Computed values

With r²SCAN, we obtain for amorphous Fe57B25P18 (remark: a learned potential made the glass; this method failed its lab check) a vibrational thermal conductivity at 300 K of 0.75 W/(m K).

Calculations on Fe56B31Sc13 glass with r²SCAN (remark: a learned potential made the glass; this method failed its lab check) yield a vibrational thermal conductivity at 300 K of 0.79 W/(m K).

With r²SCAN, we obtain for Fe84B11Co5 glass (remark: a learned potential made the glass; this method failed its lab check) a vibrational thermal conductivity at 300 K of 0.94 W/(m K).

With r²SCAN, we obtain for Ni46Fe38B16 glass (remark: a learned potential made the glass; some cells are partly ordered; this method failed its lab check) a vibrational thermal conductivity at 300 K of 0.96 W/(m K).